Calculated properties

Within r²SCAN, Ba<sub>2</sub>NbN<sub>3</sub> in C2/c is found to have a mean on-site interatomic force constant (IFC) for Ba of 85 N/m, a mean on-site interatomic force constant (IFC) for Nb of 578 N/m and a mean on-site interatomic force constant (IFC) for N of 184 N/m. Within r²SCAN, Ta2Ir2InSb in I-42d is found to have a mean on-site interatomic force constant (IFC) for Ta of 234 N/m, a mean on-site interatomic force constant (IFC) for Ir of 271 N/m, a mean on-site interatomic force constant (IFC) for In of 184 N/m and a mean on-site interatomic force constant (IFC) for Sb of 226 N/m. Lu<sub>3</sub>ScO<sub>6</sub> in R-3 was studied in r²SCAN, where its mean on-site interatomic force constant (IFC) for Lu equals 269 N/m, its mean on-site interatomic force constant (IFC) for Sc equals 268 N/m and its mean on-site interatomic force constant (IFC) for O equals 187 N/m. pyrite-type MgO<sub>2</sub> was studied in r²SCAN, where its mean on-site interatomic force constant (IFC) for Mg equals 188 N/m and its mean on-site interatomic force constant (IFC) for O equals 249 N/m. CaBiO<sub>3</sub> in R3 was studied in r²SCAN, where its mean on-site interatomic force constant (IFC) for Ca equals 129 N/m, its mean on-site interatomic force constant (IFC) for Bi equals 312 N/m and its mean on-site interatomic force constant (IFC) for O equals 141 N/m. Within r²SCAN, Si in C2/m is found to have a mean on-site interatomic force constant (IFC) for Si of 216 N/m. TaRuP in Pnma was studied in r²SCAN, where its mean on-site interatomic force constant (IFC) for Ta equals 193 N/m, its mean on-site interatomic force constant (IFC) for Ru equals 256 N/m and its mean on-site interatomic force constant (IFC) for P equals 237 N/m. Within r²SCAN+rVV10, MgMnSe<sub>2</sub> in P-4m2 is found to have a mean on-site interatomic force constant (IFC) for Mg of 99 N/m, a mean on-site interatomic force constant (IFC) for Mn of 104 N/m and a mean on-site interatomic force constant (IFC) for Se of 117 N/m. BaBiSbO<sub>6</sub> in P-31c was studied in r²SCAN, where its mean on-site interatomic force constant (IFC) for Ba equals 78 N/m, its mean on-site interatomic force constant (IFC) for Bi equals 491 N/m, its mean on-site interatomic force constant (IFC) for Sb equals 550 N/m and its mean on-site interatomic force constant (IFC) for O equals 198 N/m. PbZrO<sub>3</sub> in R-3 was studied in r²SCAN+rVV10, where its mean on-site interatomic force constant (IFC) for Pb equals 130 N/m, its mean on-site interatomic force constant (IFC) for Zr equals 342 N/m and its mean on-site interatomic force constant (IFC) for O equals 164 N/m. Within r²SCAN, Heusler Ru2TiSn in Fm-3m is found to have a mean on-site interatomic force constant (IFC) for Ru of 220 N/m, a mean on-site interatomic force constant (IFC) for Ti of 158 N/m and a mean on-site interatomic force constant (IFC) for Sn of 235 N/m. Within r²SCAN, Zn4B6O12Se in I-43m is found to have a mean on-site interatomic force constant (IFC) for Zn of 187 N/m, a mean on-site interatomic force constant (IFC) for B of 478 N/m, a mean on-site interatomic force constant (IFC) for O of 397 N/m and a mean on-site interatomic force constant (IFC) for Se of 186 N/m.